Simulation summary

| compound | space group | theory | remark | result |
|---|---|---|---|---|
| Na₂O | P4₂/mnm | PBEsol | - | cell volume V 98.81 Å³; number of atoms in the cell 6 |
| L12 LaSn3 | Pm-3m | PBEsol | - | cell volume V (Z = 1) 105.9 Å³ |
| Hf₅Ti₂B₂ | P2₁/m | r2SCAN | - | cell volume V (72 atoms) 1230 Å³ |
| W₄SiGe₇ | Imm2 | HSE06 | - | cell volume V 353.8 Å³; number of formula units Z 2 |
| BaMgCu | P4/nmm | PET-MAD-S 1.6 (machine-learned potential) | doubtful: it relaxed to a cell whose proportions differ from the given one's by over 8% | cell volume V (6 atoms) 176.9 Å³ |
| SrZnCuGe₂ | I-4m2 | revTPSS | - | cell volume V (10 atoms) 182.8 Å³; volume per atom 18.28 Å³ |
| ordered W₀.₆Mo₀.₄ | I4/mmm | PBEsol | - | cell volume V 155.4 Å³; number of atoms in the cell 10 |
| Cs₂RbNbSe₃Te | Cm | HSE06 | - | cell volume V (16 atoms) 671.8 Å³ |